## CuPt in No. 141
r2SCAN meta-GGA results
E_form: -0.12 eV per atom

## Cr₇V in No. 139
r2SCAN meta-GGA results
remark: doubtful: the reference from which the result counts may be unsound
E_form: 0.19 eV per atom

## ordered Ba₀.₈Ca₀.₂S in No. 139
DFT (PBEsol) results
E_form: -2.12 eV per atom

## Pt₃Ru in No. 221
r2SCAN meta-GGA results
E_form: 0.07 eV per atom

## Zn₆IrRhBa₂ in No. 166
r2SCAN meta-GGA results
E_form: -0.40 eV per atom

## BiSbS₂Te in No. 8
r2SCAN+D3(BJ) results
E_form: -0.34 eV per atom

## Te₃SeO₈ in No. 2
r2SCAN+D4 results
E_form: -1.02 eV per atom

## C₁₃H₁₄Cl₂N₂Pb in No. 11
r2SCAN+rVV10 results
E_form: -0.17 eV per atom